Computed values

[r²SCAN] Ta3WMo in C2/m: average Ta Bader charge = 0.46 e, average W Bader charge = -0.82 e, average Mo Bader charge = -0.56 e
[DFT-LDA] Au in Fm-3m, +2.4% uniaxial strain along [110], other dimensions held (remark: doubtful: the k-mesh, or the interpolation on it, may be too coarse): strain energy = 5.182 meV atom⁻¹, σ_uniaxial (tensile > 0) = 4.360 GPa
[r2SCAN+rVV10] K2RbTaTe4 in I-42m, No. 121: calculated minimum direct band gap = 1.44 eV, calculated energy gap including spin-orbit interaction = 1.31 eV
[r²SCAN] Al4As2BaO12 in I4/m, No. 87, T = 300 K: median mean free path (MFP) of heat-conducting phonons = 50 nm, median velocity of the phonons responsible for heat conduction = 3.5 km/s, median τ of heat-carrying phonons = 17 ps
[r2SCAN+rVV10] a-C86H14 (ρ = 2.165 g/cm³) (remark: a learned potential made the glass): Cahill-Pohl lower limit to the thermal conductivity at 300 K = 1.8 W m⁻¹ K⁻¹, Cahill-Pohl minimum thermal conductivity at high temperature = 3.4 W m⁻¹ K⁻¹, P-wave velocity VP = 11.4 km/s, transverse elastic wave velocity = 6.56 km/s
[r²SCAN] Bi6MgNb3O18 in P1, No. 1: distance to the convex hull = 24 meV atom⁻¹, E_coh = 5.09 eV per atom, density = 7.90 g/cm³, formation energy with SOC = -1.921 eV per atom
[BEEF-vdW] GeLi2O5V in P4/nmm, No. 129, Bi incorporated on the Ge sublattice, 1/4 substitution: total spin magnetic moment of the cell = 3 μ_B, largest on-site spin moment = 0.738 μ_B
[GGA-PBEsol] CN3Ti4 in Cmmm, No. 65: average DOS within approximately ±0.2 eV of the Fermi level = 0.361 states/eV per atom
[r2SCAN+rVV10] La4P2STe in P2/m, No. 10: CIE 1976 lightness = 56, CIELAB a* (+ red, − green) = -10, b* coordinate in CIELAB colour space = -6, colour coordinate C* (CIELAB) = 11
[r2SCAN with HSE06's shift] amorphous 54.5Nb2O5·10.7Ta2O5·13.2ZnO·21.5TeO2 (remark: a learned potential made the glass): calculated Tauc gap energy ET = 4.152 eV, real part of the refractive index at 633 nm = 2.132
[B1WC] ZrO3 in Cmcm, at 4.5 GPa: calculated band gap Eg = 4.37 eV
[r2SCAN+rVV10 with HSE06 band edges] rhombohedral RbDyO2(10-14) grown on zinc-blende AlSb(110) (remark: 4f levels left out): Ev(film) - Ev(substrate) = -2.76 eV, Ec(film) - Ec(substrate) = 0.72 eV
[r2SCAN+rVV10] I4InNaSr in Imma, No. 74: Sr quadrupolar coupling magnitude = 30.2 MHz, maximum strontium nuclear quadrupole resonance (NQR) frequency = 4.90 MHz, In-site Vzz = 4.63 ×10²¹ V/m², In quadrupolar asymmetry parameter ηQ = 0.30, In quadrupolar coupling magnitude = 86.5 MHz, maximum indium nuclear quadrupole resonance (NQR) frequency = 14.3 MHz
[r2SCAN+rVV10] Ba3Li3O9Sc2Y in C2221, No. 20: density = 5.20 g/cm³, energy relative to competing phases = 3 meV atom⁻¹, E_coh = 5.90 eV per atom
[HSE] SrRhTeO6 in P312: calculated band gap Eg = 1.82 eV
[r²SCAN] PTaTi in Pnma, No. 62: Ta–P nearest-neighbor distance = 2.49 Å, Ti–P nearest-neighbor distance = 2.58 Å
[r²SCAN] Ca2OSb2Sc2 in I4/mmm, No. 139: Sc quadrupolar coupling magnitude = 18.1 MHz, maximum scandium nuclear quadrupole resonance (NQR) frequency = 3.64 MHz, Sb-site Vzz = 3.16 ×10²¹ V/m², Sb quadrupolar asymmetry parameter ηQ = 0.14, Sb quadrupolar coupling magnitude = 41.4 MHz, maximum antimony nuclear quadrupole resonance (NQR) frequency = 12.4 MHz
[vdW-DF3-opt2] CaMoO3 in Pbcm, No. 57: density = 5.19 g/cm³, energy relative to competing phases = 57 meV atom⁻¹, electronic DOS g(EF) = 0.52 per eV per atom; vs measured: CaMoO3 (perovskite type, Pnma): density 5.171 g/cm³ (X-ray cell volume)
[r2SCAN+rVV10] Ba2CdO2Br2 in C2/m: distance to the convex hull = 0.0 meV atom⁻¹, E_coh = 4.40 eV per atom, density = 5.40 g/cm³
[r²SCAN] BaSrSn2H12 in R-3m: electron effective mass m* = 0.27 m_0
[r²SCAN] ordered Ba0.5Ca0.5 in Cmmm, No. 65, at the lattice parameters of BaSr: mean distance to the closest neighbouring atom = 4.268 Å, average of the 8 shortest interatomic distances from the Ca site = 4.270 Å
[r2SCAN+rVV10] Ba2In5P5 (100) in Pnma, No. 62, Ba termination above Ba and P: surface energy per unit area = 0.77 J/m^2
[r2SCAN+U] CaHO12P3V2 in P21/c, No. 14: me* along a = 3.1 m_0
[GGA-PBEsol] InGa7Sb8 in R3m: calculated band gap Eg = 0.00 eV
[r²SCAN] Ce2NOSe in P3m1, No. 156: imaginary part of the dielectric constant due to interband transitions at 3 eV = 7.0, imaginary part of the dielectric constant due to interband transitions at 5 eV = 4.5
[HSE06 + SOC] tetragonal InTe2Tl, hole carriers: highest power factor normalised by the relaxation time at 900 K with a Seebeck coefficient of magnitude no less than 100 microvolts per K = 15 ×10¹⁰ W/(m K² s)
[r2SCAN + SOC] Bi4P6Se18 in P-1, No. 2: valence-band spin splitting Δv = 0.00 meV, spin-splitting parameter α of the valence band = 0.00 eV Å, CB spin splitting = 0.00 meV, SOC-induced spin-splitting parameter α (conduction band) = 0.00 eV Å
[r²SCAN] Mo5Si3C in P63/mcm: rigidity modulus = 129 GPa, modulus of elasticity = 331 GPa
[HSE06 with r2SCAN's spin-orbit shift] HfSe2/GaS bilayer: calculated band gap Eg of the bottom layer = 3.30 eV, calculated band gap Eg of the top layer = 1.13 eV
[r²SCAN] CrS3Sm in Pnma, No. 62: rigidity modulus = 56.0 GPa, modulus of elasticity = 141 GPa, Poisson's coefficient ν = 0.25, density = 5.29 g/cm³, K = 94.6 GPa, elastic anisotropy (universal index) = 0.42
[r²SCAN] B3KO7Se in P21/c, No. 14: maximum polar-mode LO frequency ωLO = 1538 cm⁻¹
[GGA-PBEsol] GeO4Zr in I41/amd, No. 141: electron effective mass m* = 0.57 m_0